DFT results

We ran GGA-PBEsol on Zr3Ta2AlC in Fd-3m, No. 227 and found that its ΔEf is -0.29 eV/atom.

We ran r²SCAN on VOF3 in R-3, No. 148 and found that its modulus of rigidity is 8 GPa and its modulus of elasticity is 19 GPa.

We ran r²SCAN on CsCdPO4 in P21, No. 4 (remark: signs depend on the cell's orientation) and found that its Pockels tensor component r52 is 0.92 pm/V, its Pockels tensor component r41 is 0.79 pm/V, its Pockels tensor component r61 is -0.63 pm/V, its Pockels tensor component r22 is 0.48 pm/V, its Pockels tensor component r43 is -0.33 pm/V and its Pockels tensor component r63 is 0.24 pm/V.

When CaPd3Au2 in P6/mmm, No. 191 is calculated with r²SCAN, the modulus of rigidity is 46.2 GPa, the modulus of elasticity is 123 GPa, the Poisson's ratio ν is 0.33, the theoretical density is 11 g/cm3, the incompressibility K is 119 GPa and the universal anisotropy index A^U is 0.28.

We ran r2SCAN with HSE06 band edges on Cr substituting for Mg (Cr_Mg) in calcium titanate-type MgAl2O4 and found that its zero-phonon line (ZPL) for hole capture at q = 0 is 3.85 eV, its reorganization energy for hole capture by the q = 0 defect is 1.45 eV, its mean phonon energy ħω for hole capture at q = 0 is 68 meV, its Huang–Rhys factor S (lower bound, hole capture, q = 0) is 21.3, its classical activation barrier to radiationless hole capture at a centre of charge 0 is 0.99 eV and its luminescence peak if a centre of charge 0 captures a hole radiatively is 2.40 eV.

We ran PBEsol+SOC on Zr3S4Se2 in P3m1, No. 156 and found that its theoretical lowest direct bandgap is 0.875 eV.

We ran r²SCAN on Ga2Al2P3Sb in C2 and found that its softest optical mode frequency at q = 0 (negative if unstable) is 97.68 cm⁻¹.

We ran r²SCAN on the (01-12) face of Mn2AlCr3Se8 in R-3m, No. 166 (top layer half a layer of Mn, then 2 Se and AlCr and, on the other side, top layer half a layer of Mn, then 2 Se and 2 Cr) and found that its surface energy averaged over both terminations is 0.64 J m-2, its E − E_VBM of occupied surface states is 0.42 eV and its directionally averaged mean tensile surface stress f is 0.5 N/m.

We ran GGA-PBEsol on CsICl6 in R-3, No. 148 (-1.5% biaxial strain in the (0001) plane) and found that its strong-absorption onset (α = 10 μm⁻¹) is 2.421 eV, its reflectance (589 nm) is 25.15 %, its optical constant n at 589 nm is 3.012, its extinction coefficient κ (λ = 589 nm) is 0.001, its optical constant n at 193 nm is 1.402 and its extinction coefficient κ (λ = 193 nm) is 0.000.

We ran r²SCAN on MnNi2Pt in I-4m2, No. 119 and found that its density of states at the Fermi energy is 1.16 per eV per atom.

When Sr6Pd5 in Immm is calculated with r²SCAN, the Sr–Pd nearest-neighbor distance is 3.18 Å.

When La8Zn2Al in C2/m, No. 12 is calculated with r²SCAN, the lightness (L*) is 86, the CIELAB a* is -1, the b* value is 0.00 and the colour coordinate C* (CIELAB) is 1.

When Hf2PdH2 in I4/mmm, No. 139 is calculated with r²SCAN, the intraband plasma frequency is 5.02 eV, the rms Fermi velocity ⟨v_F²⟩^(1/2) is 4.10 ×10⁵ m/s, the ρλ is 8.79 ×10⁻¹⁶ Ω m², the minimum plasma energy ħω_p is 4.98 eV, the largest principal value of ωp is 5.03 eV and the ρλ product along the best axis is 8.69 ×10⁻¹⁶ Ω m².

We ran r2SCAN+rVV10 on C5H5NICl in P-1, No. 2 and found that its electron effective mass m* is 2.60 m0.

We ran r²SCAN on K2Pd3PaS6 in Fmmm, No. 69 and found that its density of states at the Fermi energy is 0.47 per eV per atom.

We ran r²SCAN on HfFe4Ge2 in P42/mnm and found that its unit-cell edge length a is 7.001 Å and its unit cell dimension c is 3.992 Å.

When MnGaSe3 in Cmc21 is calculated with r2SCAN+rVV10, the ΔEf is -0.72 eV/atom.

We ran r²SCAN on Hg2AgInSe4 in I-42m, No. 121 and found that its ΔEf is -0.39 eV/atom.

When Dy2ScAlTeSe5 in Cm, No. 8 is calculated with r2SCAN+D4, the modulus of rigidity is 38 GPa and the modulus of elasticity is 96 GPa.

We ran r²SCAN on K2SCl4IBr in I4, No. 79 and found that its softest optical mode frequency at q = 0 (negative if unstable) is 25.29 cm⁻¹, its average electronic part of the relative permittivity is 4.005, its n_avg (long-wavelength limit, mean over directions) is 2.001 and its birefringence (ne − no) is 0.263.

When P63/mmc RhTe(10-10) on R32 Ni3S2(01-12) is calculated with r2SCAN+rVV10, the shortest interfacial contact distance is 2.60 Å and the ΔΦ (RhTe relative to Ni3S2) is 0.360 eV.

When Ca2ZnNSb in P4/mmm is calculated with HSE12 (remark: without LO-TO splitting), the ω_max(Γ) is 490 cm⁻¹.

When ZrMoSe3Te in P3m1, No. 156 is calculated with r2SCAN+rVV10, the ΔEf is -0.89 eV/atom.

When ordered HgS0.5Se0.5 in R3m, No. 160 is calculated with r²SCAN, the softest optical mode frequency at q = 0 (negative if unstable) is 19.12 cm⁻¹.